Task: estimate the r²SCAN result for SrCaRh2Si2 (P4mm).
Answer: elastic constant C11 158 GPa, elastic constant C12 58.8 GPa, elastic constant C13 24.9 GPa, elastic constant C33 24.4 GPa, elastic constant C44 33.1 GPa and elastic constant C66 86.7 GPa

Q: What does r²SCAN give for tetragonal OsReV6 (P4/mmm)?
A: The real part of the dielectric constant at a wavelength of 633 nm is 1.2 and the optical dielectric constant (imaginary part, 633 nm) is 26.

Task: estimate the r2SCAN+rVV10 result for triclinic C12H10Br3N2Sb (P-1).
Answer: elastic constant C11 61.0 GPa, elastic constant C12 35.9 GPa, elastic constant C13 4.8 GPa, elastic constant C22 33.0 GPa, elastic constant C23 7.6 GPa and elastic constant C33 15.4 GPa

Task: estimate the r²SCAN result for monoclinic Sc6Ge2Se3S (C2/m).
Answer: average Bader charge of Sc 1.63 e, average Bader charge of Ge -1.92 e, average Bader charge of Se -1.44 e and average Bader charge of S -1.59 e

Q: What does r2SCAN+rVV10 give for orthorhombic TeSeBr (Cmcm)?
A: The small-sphere absorption in water over the 400–700 nm range is 34 μm²/μm³ and the small-sphere absorption in water over the 700–1350 nm range is 1.1 μm²/μm³.

Task: estimate the r2SCAN+rVV10 result for orthorhombic MgCs2Po2 (Ibam).
Answer: principal component of the electric field gradient at the cesium site -2.99 ×10²¹ V/m², asymmetry parameter of the electric field gradient at Cs 0.55, Cs quadrupolar coupling magnitude 0.248 MHz, highest nuclear quadrupole resonance frequency of cesium 0.051 MHz, principal component of the electric field gradient at the magnesium site -0.35 ×10²¹ V/m² and asymmetry parameter of the electric field gradient at Mg 0.50

Task: estimate the LMBJ result for tetragonal CaRb2Cl2I2 (I4/mmm) (under 3 GPa).
Answer: calculated minimum direct band gap 5.130 eV

Q: What does r2SCAN+rVV10 give for monoclinic SnIn2BiSe4 (P2/m)?
A: The ρλ figure of merit along the worst transport axis is 28.0 ×10⁻¹⁶ Ω m².

Task: estimate the HSE06 result for monoclinic V3Ga2MgO8 (1 0 0) (C2/m) (MgVO4-terminated, with Ga beneath, from the bulk band edges).
Answer: E_vac − E_VBM 5.71 eV

Task: estimate the r²SCAN result for trigonal Al5CoTe3O18 (01-11) (P321) (non-spin-polarized) (remark: may be polar).
Answer: surface energy per unit area 1.67 J m⁻²

Task: estimate the PBEsol+DMFT at 600 K with a fixed double counting result for monoclinic Sn2MnHo (P2_1/m) (double counting: fixed, bands: pbesol, kelvin: 600) (remark: 4f levels left out; 4f moments left out).
Answer: magnetic-ion contribution to the states at the poorer edge of the DMFT gap (0 if there is no gap or a wide band sets it) 0.00 % and site-averaged persistent magnetic moment μ_Mn in DMFT 3.16 μ_B

Q: What does r²SCAN give for SrNi6Al12 (R-3m)?
A: The Sr 4d contribution to N(EF) in states per eV per Sr atom is 0.23, the Ni 3d contribution to N(EF) in states per eV per Ni atom is 0.29 and the Al 3p contribution to N(EF) in states per eV per Al atom is 0.20.

Q: What does r²SCAN give for monoclinic Ag3GeBr2F6 (C2/m)?
A: The Ag 4d contribution to N(EF) in states per eV per Ag atom is 0.75, the Ge 4s contribution to N(EF) in states per eV per Ge atom is 0.002, the Ge 4p contribution to N(EF) in states per eV per Ge atom is 0.008, the Br 4p contribution to N(EF) in states per eV per Br atom is 1.06 and the F 2p contribution to N(EF) in states per eV per F atom is 0.066.

Task: estimate the r2SCAN+rVV10 shifted to the HSE06 gap result for monoclinic C6H8KNO4 (C2/c).
Answer: threshold energy for direct absorption of 1 per micrometer 4.14 eV, calculated offset of the absorption onset above the band gap 0.02 eV, threshold energy for direct absorption of 10 per micrometer 4.15 eV, direct absorption coefficient at 589 nm 0.00 per μm and maximum theoretical PV efficiency for a 0.5-micrometer-thick absorber (direct absorption only) 0.0 %

Task: estimate the HSE06 result for tetragonal Pt4Zr2HfAs4 (I-42m).
Answer: calculated minimum direct band gap 0.920 eV

Task: estimate the HSE06 + SOC result for tetragonal SnSrTe2 (P4/mmm).
Answer: 300 K thermoelectric power (TEP) without doping 121 μV/K, 600 K thermoelectric power (TEP) without doping 78 μV/K and 900 K thermoelectric power (TEP) without doping 51 μV/K

Q: What does HSE06 + SOC give for electrons in BaAl2Te4 (P4/nbm)?
A: The peak τ-scaled power factor σS²/τ at 300 K is 3.1 ×10¹⁰ W/(m K² s), the peak τ-scaled power factor σS²/τ at 600 K is 9.6 ×10¹⁰ W/(m K² s) and the peak τ-scaled power factor σS²/τ at 900 K is 17 ×10¹⁰ W/(m K² s).

Q: What does r²SCAN give for Ca2Cu3Zn4 (Fmmm)?
A: The Cu 3d electron count per atom (filled states) is 9.8, the centroid of the occupied Cu 3d PDOS (EF = 0) is -3.24 eV, the Zn 3d electron count per atom (filled states) is 10 and the centroid of the occupied Zn 3d PDOS (EF = 0) is -7.55 eV.

Task: estimate the SCAN result for BaAgAl2Si (Imm2) (remark: doubtful: it includes the strain energy of another functional's geometry).
Answer: heat of formation -0.32 eV atom⁻¹

Q: What does r²SCAN give for trigonal Sr2SF2 (P-3m1)?
A: The average Bader charge of Sr is 1.62 e, the average Bader charge of S is -1.50 e and the average Bader charge of F is -0.87 e.

Q: What does r2SCAN+rVV10 with HSE06 band edges give for V on In's site in wurtzite InP (P63mc)?
A: The number of singly occupied orbitals in the +1 charge state is 1 and the number of singly occupied orbitals in the 0 charge state is 2.

Task: estimate the r²SCAN result for monoclinic Ga2Pt8Cr (C2/m).
Answer: total magnetic moment per atom 0.00 μB/atom

Task: estimate the r2SCAN+rVV10 result for AlPoI (P21/c).
Answer: energy above hull (E_hull) 0.0 meV/atom, cohesion energy 3.06 eV atom⁻¹, volumetric mass density 5.38 g/cc and energy of formation including the spin-orbit interaction -0.433 eV atom⁻¹

Q: What does r2SCAN + SOC give for LaCo2Al (R-3m)?
A: The MCA constant is -1.03 MJ/m³ and the magnetic anisotropy energy (MAE) is -0.26 meV per magnetic atom.

Q: What does r2SCAN+rVV10 with HSE06 band edges give for cubic BN(110) on a cubic La2Zr2O7(110) substrate?
A: The barrier height for holes going from BN to La2Zr2O7 is 0.592 eV and the barrier height for electrons going from La2Zr2O7 to BN is 0.838 eV.

Task: estimate the r2SCAN+rVV10 result for I41/amd ScVO4(101) on Pm-3m SrTiO3(110).
Answer: ideal work of separation 1.19 J m⁻², minimum interfacial distance 1.99 Å and interface dipole Δ 0.112 eV

Q: What does PBEsol give for tetragonal Bi2Ag2Sr (0 0 1) (P4/nmm)?
A: The workfunction is 4.54 eV.

Q: What does r2SCAN+U give for La7Mo7O30 (R-3) (at 600 K)?
A: The a-axis lattice thermal conductivity is 1.3 W/mK, the lattice thermal conductivity κl in the b direction is 1.3 W/mK and the c-axis phonon thermal conductivity kph is 1.6 W/mK.

Q: What does r2SCAN+rVV10 with HSE06 band edges give for Pnma PdSi(101) on C2/c Lu2SiO5(20-1) (remark: this method failed a lab check: a barrier's change between two metals on one substrate)?
A: The Schottky barrier Φn is 2.54 eV and the Schottky barrier Φp is 3.98 eV.

Q: What does r²SCAN give for tetragonal In6Ni4La (I-42m)?
A: The nearest-neighbour bond length d(Ni–In) is 2.57 Å and the nearest-neighbour bond length d(La–Ni) is 3.28 Å.

Q: What does PBEsol give for a neutral Pd-on-Ge antisite (next to 2 Ge, 1 Mo and 5 Pd) in MoPd2Ge3 (Pmc21) (24-atom cell, from the pure elements)?
A: The E_f is 1.70 eV.

Q: What does r2SCAN+rVV10 give for tetragonal In(101) on hexagonal MnBi(10-10), lattice match 2?
A: The ideal work of separation is 0.969 J m⁻², the minimum interfacial distance is 2.87 Å and the contact potential difference Φ(In) − Φ(MnBi) is -0.437 eV.